Computed values

Calculations on Zn$_4$PtIrGe$_2$ (space group P-6m2, #187) with r²SCAN yield a volume of the conventional unit cell of 124.9 Å³, a number of atoms in the cell of 8 and a volume per atom of 15.61 Å³.
With optB86b-vdW, we obtain for ScSb$_3$Te$_6$ (space group R-3m, #166) a unit-cell volume (hexagonal axes) of 1925 Å³ and a number of atoms in the cell of 60.